Computed values

Tl2BiW3O12 (R-3m) was studied in r2SCAN, where its ΔH_f equals -1.9 eV per atom.
Within HSE06, MgCd3Zn2Te6 (Cm) is found to have a ΔH_f of -0.7 eV per atom.
Within r2SCAN, Y2ScSi2 (P4/mbm) is found to have a ΔH_f of -0.8 eV per atom.
Ta4Ru (R-3m) was studied in r2SCAN, where its ΔH_f equals -0.2 eV per atom.
Within LDA, Nb4Ag3 (P6/mmm) (remark: doubtful: it includes the strain energy of another functional's geometry) is found to have a ΔH_f of 0.3 eV per atom.
Within r2SCAN, TiRhGa3 (Pm-3m) is found to have a ΔH_f of -0.5 eV per atom.
CuPtO4 (I41md) was studied in r2SCAN, where its ΔH_f equals -0.5 eV per atom.
Within r2SCAN, Y3Rh2Au3 (P-62m) is found to have a ΔH_f of -0.9 eV per atom.
Within r2SCAN, UNpGa (P-1) is found to have a ΔH_f of -0.2 eV per atom.
Within r²SCAN+U+rVV10, AgCuBr4 (C2/c) is found to have a ΔH_f of -0.4 eV per atom.
Within PET-OMat-S (machine-learned potential), AlBiS (Pnma) is found to have a ΔH_f of -0.5 eV per atom.
LiMgAgTe2 (I-4m2) was studied in PET-OMat-S (machine-learned potential), where its ΔH_f equals -0.5 eV per atom.
Within HSE06, zinc selenogallate (P-42m) is found to have a ΔH_f of -0.8 eV per atom.
Within r²SCAN+SOC, Mg4ZnS4Te (Imm2) (remark: doubtful: it includes the strain energy of another functional's geometry) is found to have a ΔH_f of -1.4 eV per atom.
Within PBEsol, Hf3Sn (P63/mmc) is found to have a ΔH_f of -0.3 eV per atom.
Within r2SCAN, Cr2GaN (R3m) (remark: doubtful: it includes the strain energy of another functional's geometry) is found to have a ΔH_f of -0.2 eV per atom.